Simulation summary

compound, symmetry, functional, result
cubic BaCl2, Fm-3m, PBE, unit cell volume (12 atoms) 400.5 Å³
zinc-blende ZnSe, F-43m, SevenNet-l3i5 (machine-learned potential), volume of the unit cell (8 atoms) 189.1 Å³
Sn3Si5, P-43m, LDA, conventional cell volume (8 atoms) 197.7 Å³
GePbCSn, P3m1, r²SCAN, volume of the conventional unit cell 91.42 Å³; number of formula units Z 1; volume per atom 22.85 Å³
Nb6AlGa, Pm-3, r2SCAN+SOC, unit-cell volume 138.3 Å³; number of atoms in the cell 8
Sr4Fe3CrO8, I4/mmm, r²SCAN, volume of the unit cell 437.4 Å³; number of formula units Z 2
Ni2PdPt5, P1, r²SCAN, cell volume V (Z = 1) 115.4 Å³
Pr2Cr3CoGe4, P-4m2, PBE, unit cell volume 182.7 Å³; number of atoms in the cell 10